Calculated properties

With PBE0, we obtain for an In–F defect pair (In_Hf–F_i) in monoclinic hafnium oxide (remark: In_Hf–F_i(0) can rearrange into a lower defect; the host may rearrange around In_Hf–F_i(0); In_Hf–F_i can rearrange into a lower defect) a charge-state transition level (2-/0) referenced to the VBM of 2.21 eV.
With r²SCAN, we obtain for a neutral Cs vacancy (V_Cs) in Bi2Lu2Cs2S (space group #139) (supercell size: 35 atoms) a DOS within ~0.4 eV of E_F of 0.292 states/eV per atom.
Calculations on TiZr2Ge2 (space group #127) with r²SCAN yield a modulus of elasticity in shear of 88.4 GPa, a Young modulus of 217 GPa, a Poisson's ratio (μ) of 0.23, a density ρ of 6.73 g/cm^3, a bulk modulus of 134 GPa and an A_U of 0.20.
Calculations on AlTlPAs (space group #156) with MACE-MPA-0 (machine-learned potential) yield a lowest zone-centre optic mode frequency (negative when imaginary) of 28.45 cm⁻¹.